Simulation summary

tetragonal bismuth(III) oxychloride in P4/nmm, no. 129, on the r2SCAN+rVV10 structure by r2SCAN+rVV10 with independent particles and HSE06's gap, where absorption reaches 1 per μm (remark: by direct transitions alone, 0.63 eV above the indirect gap) => calculated optical gap 4.21 eV [experiment: band gap 3.19 eV]
Ba$_{6}$SbB$_{3}$S$_{12}$ in P2$_{1}$/c, no. 14, on the r2SCAN+rVV10 structure by r2SCAN+rVV10 with independent particles and HSE06's gap, where absorption reaches 1 per μm => calculated optical gap 3.44 eV
rhombohedral tetraboron carbide, on the r2SCAN structure by r2SCAN with independent particles and HSE06's gap, where absorption reaches 1 per μm => calculated optical gap 2.74 eV [experiment: band gap 2.09 eV (boron carbide, exact stoichiometry not stated; later revised value)]